First-principles data

AM05 gives SnNi₂La₂SiN₂ [P4mm] a volume of the conventional unit cell of 130.0 Å³, a number of formula units Z of 1 and a volume per atom of 16.25 Å³.

r2SCAN+rVV10 predicts that LiPaP2 [P21/c] has a volume of the conventional unit cell (Z = 4) of 305.3 Å³.

DFT (PBE) predicts that VTiSc₃Si₄ [P2₁] has a volume of the conventional unit cell of 301.1 Å³ and a number of formula units Z of 2.

optB88-vdW gives MgScTi2N [P4/mmm] a volume of the conventional unit cell (5 atoms) of 78.92 Å³ and a volume per atom of 15.78 Å³.

r2SCAN meta-GGA predicts that Li₃NaRb₂H₆ [C2] has a volume of the conventional unit cell (Z = 2) of 347.6 Å³.

DFT (PBE) predicts that InTaO4 [Cmmm] has a volume of the conventional unit cell (Z = 2) of 153.5 Å³ and a volume per atom of 12.79 Å³.

SevenNet-0 (machine-learned potential) predicts that Zn₄CdMgO₆ [P3m1] has a volume of the conventional unit cell of 157.1 Å³, a number of atoms in the cell of 12 and a volume per atom of 13.09 Å³.

r2SCAN meta-GGA predicts that TaTiCuO₅ [P2₁] has a volume of the conventional unit cell of 219.5 Å³, a number of formula units Z of 2 and a volume per atom of 13.72 Å³.

CHGNet 0.3.0 (machine-learned potential) gives Zr2WTi2C5 [R-3m] a volume of the conventional unit cell (hexagonal axes) of 681.6 Å³ and a number of formula units Z of 6.

r2SCAN meta-GGA predicts that V₂RbS₂F [P4/mmm] has a volume of the conventional unit cell (Z = 1) of 121.0 Å³ and a volume per atom of 20.16 Å³.

r2SCAN+rVV10 gives strontium pyrotantalate (Sr₂Ta₂O₇) [Cmcm] a volume of the conventional unit cell of 610.3 Å³ and a number of formula units Z of 4.

DFT (PBEsol) predicts that cubic perovskite lead titanium oxide has a volume of the conventional unit cell (Z = 1) of 60.30 Å³.